First-principles data

Zr2ZnN [P63/mmc]
functional: DFT (r2SCAN)
bulk modulus B: 137 GPa

Cd3SnTe4 [I-42m]
functional: DFT (r2SCAN)
remark: without LO-TO splitting
highest Γ-point phonon frequency: 141 cm^-1

LiBa3SbO6 [R-3c]
functional: DFT (r2SCAN)
average net Bader charge per Li atom: 0.91 e
average net Bader charge per Ba atom: 1.55 e
average net Bader charge per Sb atom: 2.93 e
average net Bader charge per O atom: -1.42 e

TaFeGe [Pnma]
functional: DFT (r2SCAN)
phonon cutoff frequency: 319 cm^-1
centroid of the phonon DOS: 185 cm^-1
ΘD from the first moment of the phonon DOS: 356 K
width of the widest forbidden frequency range between phonon bands: 0 cm^-1
ZPE: 34.5 meV atom⁻¹
gravimetric heat capacity at constant volume (298 K): 0.224 J/g·K